Calculated properties

Formula  Symmetry  System  Functional  Median speed of heat-carrying phonons along the lowest-κ direction [km/s]  Median heat-carrier lifetime in the least thermally conductive direction [ps]
Na2CoGeO4  #31  absolute temperature 600 K  r2SCAN+U  2.2  7.6